HfZr deposited on a-Al2O3 was studied in r2SCAN with HSE06 band edges (remark: a learned potential made the glass; doubtful), where its hole barrier height equals 4.675 eV. Within r2SCAN+rVV10, tetragonal Mg2InBi2 in P4/mbm, no. 127 is found to have a real part ε1 of the complex permittivity for 633 nm light of -2.8 and an imaginary part of the dielectric constant at a wavelength of 633 nm of 39. Within r²SCAN, cubic CaMgZnAl in F-43m, no. 216 is found to have a real part ε1 of the complex permittivity for 633 nm light of -18 and an imaginary part of the dielectric constant at a wavelength of 633 nm of 22. Within r²SCAN, rhombohedral Zn3ScGaO6 in R3m, no. 160 is found to have an effective LO phonon energy ħω_LO of 70 meV. Within r²SCAN, orthorhombic Ti4Mn3Ir in Pmmm, no. 47 is found to have an average volume per atom of 13.7 Å3/atom. Within EV93, Li2BaGeSe2S2 in Fmm2 is found to have an average ε∞ of 4.796 and an orientationally averaged refractive index in the long-wavelength limit of 2.190. Within r²SCAN, orthorhombic In2SnO5 in Cmcm, no. 63 is found to have an average QTAIM atomic volume of Sn of 10.6 Å^3, an average QTAIM atomic volume of In of 12.6 Å^3 and an average QTAIM atomic volume of O of 15.4 Å^3. Within r2SCAN with HSE06 band edges, the Cl_S defect in sulvanite (Cu3VS4) (in the growth that favours it most) is found to have a defect formation energy ΔHD,q (q = +1, EF = EV) of 0.21 eV, a defect formation energy ΔHD,q (q = 0, EF = EV) of 1.09 eV and a defect formation energy ΔHD,q (q = -1, EF = EV) of 2.84 eV.